Calculated properties

## Pm-3n W(100) on Pnma BaH2(100)
r2SCAN+rVV10 with HSE06 band edges results
remark: this method failed a lab check: a barrier's change between two metals on one substrate
electron barrier: 1.50 eV
hole barrier: 2.38 eV

## Si(100) with a PtSi overlayer, with interfacial P
r2SCAN with HSE06 band edges results
remark: this method failed its lab check
electron barrier: 0.66 eV
hole barrier: 0.46 eV

## InP(100) with an YSb overlayer
r2SCAN with HSE06 band edges results
remark: this method failed a lab check: a barrier's change between two contacts on one III–V crystal; this method failed a lab check: a barrier's change between two nitrides or other such compounds on Si or Ge
electron barrier: -0.11 eV
hole barrier: 1.45 eV

## CdTe(001) with a PdSn3 overlayer
r2SCAN with HSE06 band edges results
remark: this method failed its lab check
electron barrier: 0.29 eV
hole barrier: 0.96 eV